First-principles data

[r²SCAN] GdRh [Pm3̄m]: interband part of Im ε(ω) at a photon energy of 3 eV = 12, interband part of Im ε(ω) at a photon energy of 5 eV = 11
[r2SCAN with HSE06 band edges] 3R-copper indium oxide, tin replacing indium, at the chemical potential limit most favorable to the defect: E_form at the VBM (q = +1) = -0.45 eV, E_form at the VBM (q = 0) = 1.14 eV
[r²SCAN] Hf3Nb2Ge3 [P63/mcm]: formation enthalpy = -0.7 eV atom⁻¹
[r2SCAN+U] MgMn₅O₈ [I4̄m2]: volume = 11 Å3/atom
[r2SCAN+rVV10] K2TiBr4F2 [C2/m]: hole effective mass at 19° from [101] = 0.74 m_0, hole effective mass at 18° from [101̄] = 2.6 m_0, b-axis hole mass mh,b = 2.9 m_0
[r²SCAN] magnesium boronitride [P4/mmm]: energy above the convex hull = 65 meV/atom, E_coh = 4.66 eV atom⁻¹, mass density = 2.80 g/cm³ [experimental value: Mg3BN3 (hexagonal, Mg3BN3(I), low-pressure phase, P63/mmc): density 2.39 g/cm³]
[r2SCAN+rVV10] Rb₂NaGaAs₂ [Ibam]: calculated min. direct gap = 1.36 eV
[TM] CoIr₂Si₆ [P3̄m1]: formation enthalpy = -0.5 eV atom⁻¹